compound, symmetry, method, electron band mass [mₑ]
ZrV4S8, P6_3/mmc, r2SCAN, 3.30